Simulation summary

| crystal | symmetry | method | electron λ_mfp (300 K, r2SCAN) [nm] |
|---|---|---|---|
| orthorhombic Sc3Se4 | Cmmm | phonons alone in r2SCAN, at 300 K | 9.5 |
| rhombohedral Hf3B2C2 | R-3m | phonons alone in r2SCAN, at 300 K | 18.1 |